Calculated properties

Crystal	Method	Field gradient Vzz at I [10²¹ V/m²]	Asymmetry η of the gradient at I	Frequency of ¹²⁷I's highest NQR line [MHz]
cubic CsSnI3	r2SCAN	39.52	0.00	197.2